BaSrCaWO₆ [F-43m, no. 216] by PET-OMAD-S+D3(BJ) (machine-learned potential) => cell volume (40 atoms) 560.2 Å³
SrLaNI₂ [C2/m, no. 12] by r2SCAN+rVV10 => unit cell volume (Z = 4) 644.0 Å³
MgZn₅S₆ [P31m, no. 157] by PBEsol => volume of the conventional unit cell (Z = 1) 237.4 Å³, volume per atom 19.78 Å³
ZnInSbSe [R3m, no. 160] by HSE06+D3 => unit cell volume (hexagonal axes, Z = 3) 337.0 Å³, volume per atom 28.08 Å³
AlB₅P₆ [Amm2, no. 38] by GFN1-xTB (tight binding) => cell volume 422.3 Å³, number of formula units Z 2, volume per atom 17.60 Å³
YIrH6 [R-3m] by rVV10 => volume of the unit cell (hexagonal axes, Z = 3) 205.2 Å³
Pd₃O₈ [R-3, no. 148] by r²SCAN => conventional cell volume (hexagonal axes, 33 atoms) 362.8 Å³
Bi₂Ir₂O₇ [P2₁, no. 4] by r²SCAN => cell volume 556.6 Å³, number of atoms in the cell 44, volume per atom 12.65 Å³
TaMo₂ [Fd-3m, no. 227] by MS-B86bl => volume of the conventional unit cell 404.8 Å³, number of atoms in the cell 24, volume per atom 16.87 Å³
TiTaC₂ [R-3m, no. 166] by PBEsol => unit-cell volume (hexagonal axes) 125.6 Å³, number of formula units Z 3, volume per atom 10.46 Å³
KMo₂O₄ [P-1, no. 2] by r²SCAN => cell volume (Z = 2) 189.1 Å³, volume per atom 13.51 Å³
PbGe₂ [C2/m, no. 12] by MACE-MPA-0 (machine-learned potential) => unit cell volume (Z = 4) 346.4 Å³, volume per atom 28.86 Å³
Hf2Ti4AgSb [Pm] by HSE06 => unit cell volume 148.1 Å³, number of formula units Z 1, volume per atom 18.51 Å³
Hf₃RuPd₂ [P4/mmm, no. 123] by r²SCAN => cell volume 106.1 Å³, number of atoms in the cell 6
BaNiBr₆ [R-3m, no. 166] by r²SCAN => cell volume (hexagonal axes, Z = 3) 702.2 Å³, volume per atom 29.26 Å³
elpasolite Cs₂LiYCl₆ [Fm-3m, no. 225] by LDA => volume of the unit cell (Z = 4) 1039 Å³, volume per atom 25.96 Å³
As₂SSe₂ [C2/m, no. 12] by vdW-DF-cx => unit-cell volume (20 atoms) 466.0 Å³
diamond (C) by LDA => conventional cell volume (8 atoms) 44.06 Å³
SrAl₂S₄ [Cccm, no. 66] by r²SCAN => cell volume V 662.7 Å³, number of formula units Z 4, volume per atom 23.67 Å³
Fe₂CoNi [P4/mmm, no. 123] by PBEsol => cell volume V (Z = 1) 43.23 Å³
Ta₃In [P4/mmm, no. 123] by optB88-vdW => cell volume (4 atoms) 76.38 Å³
Pb5HfSi4O15 [P1] by r²SCAN => conventional cell volume (25 atoms) 409.0 Å³, volume per atom 16.36 Å³
RbBiGeS₄ [P2₁/c, no. 14] by r2SCAN+rVV10 => volume of the unit cell (28 atoms) 753.5 Å³
AgCu₂Al [P4/mmm, no. 123] by BLYP => unit cell volume 59.61 Å³, number of atoms in the cell 4